Computed values

| formula | space group | theory | result |
|---|---|---|---|
| orthorhombic In$_2$GaS$_3$ | Immm | DFT-PBE | unit cell volume 262.8 Å³; number of formula units Z 2 |
| cubic TiHfCr$_4$ | F$\bar{4}$3m | MS-PBEl | unit cell volume 330.9 Å³; number of formula units Z 4; volume per atom 13.79 Å³ |
| orthorhombic MoPdSi | Pnma | DFT-PBEsol | unit cell volume 168.6 Å³; number of formula units Z 4; volume per atom 14.05 Å³ |
| zinc blende indium phosphide | F$\bar{4}$3m | DFT-PBE | unit cell volume 211.6 Å³; number of formula units Z 4 |